{"formula": "triclinic C16H14N4O4", "sg": "P-1", "xc": "r²SCAN+rVV10", "energy above hull [meV/atom]": 324, "cohesive energy [eV/atom]": 5.03, "density [g/cm³]": 1.58}
{"formula": "triclinic Rb2Ni(H2P2O7)2·2H2O", "sg": "P-1", "xc": "r²SCAN+U", "energy above hull [meV/atom]": 0.0, "density [g/cm³]": 2.81}
{"formula": "orthorhombic CsLiUTe3 (cesium lithium uranium telluride)", "sg": "Cmcm", "xc": "r²SCAN+rVV10", "energy above hull [meV/atom]": 0.0, "cohesive energy [eV/atom]": 3.86, "density [g/cm³]": 5.84, "formation energy with spin-orbit coupling [eV/atom]": -1.207}
{"formula": "RbCdBr2F", "sg": "P21/m", "xc": "r²SCAN+rVV10", "energy above hull [meV/atom]": 41, "cohesive energy [eV/atom]": 3.05, "density [g/cm³]": 4.61}
{"formula": "tetragonal RbNaMg2Sb2 (rubidium sodium magnesium antimonide)", "sg": "P4mm", "xc": "r²SCAN+rVV10", "energy above hull [meV/atom]": 28, "cohesive energy [eV/atom]": 2.53, "density [g/cm³]": 3.55, "formation energy with spin-orbit coupling [eV/atom]": -0.661}
{"formula": "rhombohedral K2As (potassium arsenide)", "sg": "R-3m", "xc": "r²SCAN+rVV10", "energy above hull [meV/atom]": 21, "cohesive energy [eV/atom]": 2.13, "density [g/cm³]": 2.58}
{"formula": "orthorhombic Be2SrSi2O7", "sg": "Pmn21", "xc": "r2SCAN", "energy above hull [meV/atom]": 0.0, "cohesive energy [eV/atom]": 6.35, "density [g/cm³]": 3.56}
{"formula": "triclinic SbICl6", "sg": "P-1", "xc": "r²SCAN+rVV10", "energy above hull [meV/atom]": 38, "cohesive energy [eV/atom]": 2.23, "density [g/cm³]": 3.03, "formation energy with spin-orbit coupling [eV/atom]": -0.715}
{"formula": "cubic K2ScGaF6 (potassium scandium gallium fluoride)", "sg": "Fm-3m", "xc": "r2SCAN", "energy above hull [meV/atom]": 166, "cohesive energy [eV/atom]": 4.58, "density [g/cm³]": 2.92}
{"formula": "monoclinic Nb3BaO7N", "sg": "Cm", "xc": "r2SCAN", "energy above hull [meV/atom]": 101, "cohesive energy [eV/atom]": 6.57, "density [g/cm³]": 4.99}
{"formula": "trigonal Rb3As2Br9", "sg": "P-3m1", "xc": "r²SCAN+rVV10", "energy above hull [meV/atom]": 0.0, "cohesive energy [eV/atom]": 2.75, "density [g/cm³]": 4.14}
{"formula": "NiCr2V3(PO4)6", "sg": "P1", "xc": "r²SCAN+U", "energy above hull [meV/atom]": 69, "density [g/cm³]": 3.51}
{"formula": "NaLiMn2F6", "sg": "R3", "xc": "r²SCAN+U", "energy above hull [meV/atom]": 22, "density [g/cm³]": 3.49}
{"formula": "tetragonal ScCuOTe", "sg": "P4/nmm", "xc": "r2SCAN", "energy above hull [meV/atom]": 100, "cohesive energy [eV/atom]": 5.09, "density [g/cm³]": 6.22, "formation energy with spin-orbit coupling [eV/atom]": -1.830}
{"formula": "Ag2HgO2", "sg": "P43212", "xc": "r2SCAN", "energy above hull [meV/atom]": 0.0, "cohesive energy [eV/atom]": 2.65, "density [g/cm³]": 9.19, "formation energy with spin-orbit coupling [eV/atom]": -0.272}
{"formula": "monoclinic Rb2NaNpF6 (rubidium sodium neptunium fluoride)", "sg": "C2/m", "xc": "r²SCAN+U", "energy above hull [meV/atom]": 59, "density [g/cm³]": 4.89}
{"formula": "rhombohedral NdRhH6 (neodymium rhodium hydride)", "sg": "R-3m", "xc": "r2SCAN", "remark": "4f levels left out", "energy above hull [meV/atom]": 0.0, "density [g/cm³]": 5.94}
{"formula": "PdRuF6", "sg": "R-3", "xc": "r2SCAN", "energy above hull [meV/atom]": 0.0, "cohesive energy [eV/atom]": 3.74, "density [g/cm³]": 5.09}
{"formula": "monoclinic Ba4AsPCl2", "sg": "P2/m", "xc": "r²SCAN+rVV10", "energy above hull [meV/atom]": 1, "cohesive energy [eV/atom]": 4.28, "density [g/cm³]": 4.27}
{"formula": "tetragonal Sm2Bi2Ti3O12 (samarium bismuth titanium oxide)", "sg": "I4/mmm", "xc": "r2SCAN", "remark": "4f levels left out", "energy above hull [meV/atom]": 35, "density [g/cm³]": 7.45, "formation energy with spin-orbit coupling [eV/atom]": -2.903}
{"formula": "Rb3Pr2NdO6", "sg": "C2/m", "xc": "r2SCAN", "remark": "4f levels left out", "energy above hull [meV/atom]": 0.0, "density [g/cm³]": 5.62}
{"formula": "monoclinic CdKSbTe3", "sg": "P21/m", "xc": "r²SCAN+rVV10", "energy above hull [meV/atom]": 6, "cohesive energy [eV/atom]": 2.67, "density [g/cm³]": 5.15, "formation energy with spin-orbit coupling [eV/atom]": -0.565}
{"formula": "monoclinic C6H12CaMnO12", "sg": "C2/c", "xc": "r²SCAN+U+rVV10", "energy above hull [meV/atom]": 71, "density [g/cm³]": 2.11}
{"formula": "triclinic Co7H4P6O24", "sg": "P-1", "xc": "r²SCAN+U", "energy above hull [meV/atom]": 0.0, "density [g/cm³]": 3.88}
{"formula": "hexagonal TaLiSeS", "sg": "P63mc", "xc": "r2SCAN", "energy above hull [meV/atom]": 8, "cohesive energy [eV/atom]": 5.04, "density [g/cm³]": 7.37, "formation energy with spin-orbit coupling [eV/atom]": -1.283}
{"formula": "monoclinic Na4HgPt3O8 (sodium mercury platinum oxide)", "sg": "C2/m", "xc": "r2SCAN", "energy above hull [meV/atom]": 62, "cohesive energy [eV/atom]": 3.86, "density [g/cm³]": 8.38, "formation energy with spin-orbit coupling [eV/atom]": -1.080}
{"formula": "rhombohedral Sr2VB2O6", "sg": "R-3m", "xc": "r²SCAN+U", "energy above hull [meV/atom]": 12, "density [g/cm³]": 4.45}
{"formula": "orthorhombic MnCsSbSe3", "sg": "Cmc21", "xc": "r²SCAN+rVV10", "energy above hull [meV/atom]": 39, "cohesive energy [eV/atom]": 3.38, "density [g/cm³]": 4.94, "formation energy with spin-orbit coupling [eV/atom]": -0.847}
{"formula": "rhombohedral CsBe2PuF8 (cesium beryllium plutonium fluoride)", "sg": "R32", "xc": "r2SCAN", "energy above hull [meV/atom]": 75, "cohesive energy [eV/atom]": 5.16, "density [g/cm³]": 4.55, "formation energy with spin-orbit coupling [eV/atom]": -3.602}
{"formula": "orthorhombic KInTe2O6", "sg": "Pnma", "xc": "r2SCAN", "energy above hull [meV/atom]": 0.0, "cohesive energy [eV/atom]": 3.98, "density [g/cm³]": 5.15, "formation energy with spin-orbit coupling [eV/atom]": -1.481}
{"formula": "Rb2Mg(SeO3)2", "sg": "R-3m", "xc": "r2SCAN", "energy above hull [meV/atom]": 0.0, "cohesive energy [eV/atom]": 4.01, "density [g/cm³]": 4.27}
{"formula": "Rb2HfTeS2", "sg": "Cmcm", "xc": "r²SCAN+rVV10", "energy above hull [meV/atom]": 0.0, "cohesive energy [eV/atom]": 4.44, "density [g/cm³]": 4.62, "formation energy with spin-orbit coupling [eV/atom]": -1.600}